First-principles data

Ir2PtZn8 (Cmmm) by r2SCAN → volume-normalised absorption cross-section of a small spherical particle in water over 400–700 nm 20 μm²/μm³, volume-normalised absorption cross-section of a small spherical particle in water over 700–1350 nm 4.4 μm²/μm³
BaIn4Sn2 (Cmmm) by r2SCAN → unscreened free-carrier plasma energy ħω_p 4.65 eV, smallest eigenvalue of the unscreened plasma frequency tensor 4.04 eV, lowest bulk plasmon energy 10.75 eV, LSPR quality factor −ε′/ε″ (λ = 633 nm) 0.55, absorptance averaged over the solar spectrum in the opaque limit 29 %, visible light transmission (VLT) through a 10 nm film 17 %
monoclinic rubidium potassium neptunium sulfide Rb₃K₂NpS₆ (C2/m, No. 12) by r2SCAN+rVV10 → c-axis hole effective mass 3.5 m_0, effective mass of holes normal to the (100) plane 6.3 m_0, hole effective mass along [010] 12 m_0
tetragonal hafnium zirconium palladium antimonide Hf₂ZrPd₄Sb₄ (I-42m, No. 121) by r2SCAN → ratio of bulk to shear moduli (K/G) 2.45, speed of longitudinal sound waves 4.41 km/s, sound velocity v_T (shear mode) 2.27 km/s, Debye-averaged speed of sound 2.54 km/s, Θ_D 267 K, minimum lattice thermal conductivity κ_min 0.62 W/(m·K)
rhombohedral strontium nickel silicide SrNi₂Si (R-3m, No. 166) by PET-OMat-S (machine-learned potential) → B_0 76 GPa
indium phosphide (001)/Hf₃Ge₂ interface by r2SCAN → interface energy per unit area 0.48 J m-2
orthorhombic nickel rhodium telluride Ni₂RhTe₄ (Imma, No. 74) by r2SCAN → cell volume per atom 22.3 Å^3/atom
Pb4C3Ge (I-42m) by PET-MAD-S 1.6 (machine-learned potential) → formation energy from the elements 1.22 eV per atom
cubic francium rubidium lead fluoride Fr₂RbPbF₆ (Fm-3m, No. 225) by r2SCAN → size of the spin moment per lead atom with spin-orbit interaction included 0.17 Bohr magnetons
Ni14ZnSn (P4/mmm) by r2SCAN → cell volume per atom 11.2 Å^3/atom
rhombohedral La-Ga-Al compound La₄Ga₂Al (R-3m, No. 166) by HSE06 → formation energy from the elements -0.44 eV per atom
trigonal hafnium titanium bismuth phosphide HfTi₃Bi₂P₂ (P3m1, No. 156) by BEEF-vdW → theoretical E_gap 0.00 eV
monoclinic C₉H₁₀ClNO₃ (Cc, No. 9) by r2SCAN+rVV10 (remark: elastically unstable) → second-order elastic constant C44 -1.7 GPa, second-order elastic constant C55 9.8 GPa, second-order elastic constant C66 6.0 GPa, second-order elastic constant C15 -0.8 GPa, second-order elastic constant C25 3.8 GPa, second-order elastic constant C35 -6.7 GPa
triclinic Na₂AsPS₄ (P1, No. 1), +2% uniaxial strain along [001], other dimensions held by PBEsol → min. optical phonon freq. at Γ (imag. as negative) 55.97 cm^-1, ε_∞ (isotropic average) 5.579, directionally averaged long-wavelength refractive index 2.362
orthorhombic ordered Mg₀.₅Cd₀.₅Se (Pmn2₁, No. 31) by r2SCAN+rVV10 → EFG V_zz (Mg) 1.00 ×10²¹ V/m², EFG asymmetry parameter η at the Mg site 0.01, size of the Mg NMR quadrupolar coupling C_Q 4.81 MHz, Mg NQR frequency ν_NQR (highest line) 1.44 MHz, EFG V_zz (Cd) 7.91 ×10²¹ V/m², EFG asymmetry parameter η at the Cd site 0.96
NbGe2 (P6422) by r2SCAN → wavenumber shift per unit pressure of the highest-lying mode 2.8 cm-1/GPa, mode Grüneisen parameter γ(ω_max) 1.65, lowest mode Grüneisen constant from 50 cm-1 upwards 0.7, bulk modulus (K) 153 GPa
fcc platinum (100)/cubic barium stannate (100) contact by r2SCAN+rVV10 with HSE06 band edges (remark: this method failed a lab check: a barrier's change between two metals on one substrate) → E_c − E_F at the interface 0.580 eV, E_F − E_v at the interface 2.00 eV
trigonal thallium plutonium iodide TlPu₂I₆ (P-31m, No. 162) by r2SCAN+rVV10 shifted to the HSE06 gap → static refractive index n(0) 2.67, ion-clamped dielectric constant 7.11, RI at 589 nm 2.29, static electronic birefringence 1.261, optical birefringence at 589 nm 0.268, photon energy hν at the 1 per micron onset of direct absorption 0.53 eV
orthorhombic Sr₂LaCu₂GaO₇ (Ima2, No. 46) by r2SCAN and HSE06 → highest polar longitudinal optical phonon frequency 720 cm^-1
RhNpRuO6 (P-31c) by r2SCAN → distance between the nearest ruthenium and oxygen atoms 2.02 Å, distance between the nearest rhodium and oxygen atoms 2.04 Å, distance between the nearest neptunium and oxygen atoms 2.09 Å
monoclinic strontium tantalum fluoride SrTaF₇(010) surface (P2₁/m, No. 11), 7.2 Å film by HSE12s → theoretical smallest valence-to-conduction band gap at the same k-point 8.608 eV
orthorhombic Li₂MnSiO₄(110) surface (Pmn2₁, No. 31), Mn termination above O by r2SCAN+U → depth of empty surface states below the conduction band minimum 0.65 eV, mean in-plane tensile surface stress -0.2 N/m
Ir2Si (Pnma), Au substituting for Si, 1 in 8 by LDA (remark: doubtful: it includes the strain energy of another functional's geometry) → substitution energy E_sub 3.96 eV
orthorhombic Hf-Nb-Mn compound HfNbMn (Imma, No. 74) by r2SCAN → average QTAIM charge of Hf 1.11 e, average QTAIM charge of Nb -0.41 e, average QTAIM charge of Mn -0.70 e